{"compound": "Sc5RuGa2", "space_group": "Pbam", "method": "r2SCAN", "ρλ product along the least favorable axis [×10⁻¹⁶ Ω m²]": 28.4}
{"compound": "KI2", "space_group": "I4/mmm", "method": "r2SCAN+rVV10", "I–I nearest-neighbor distance [Å]": 2.88, "distance between the nearest potassium and iodine atoms [Å]": 3.49}
{"compound": "TlSe-type TlInSe2", "method": "r2SCAN+rVV10", "magnetic moment per atom [μ_B/atom]": 0.00}
{"compound": "InP(100)/AlGaAs2(001) [zincblende (100)], fit 4", "method": "r2SCAN+rVV10 with dielectric-dependent hybrid r2SCAN band edges", "remark": "not checked against measurements", "valence band lineup (InP measured from AlGaAs2) [eV]": -0.20, "conduction band lineup (InP measured from AlGaAs2) [eV]": -0.52}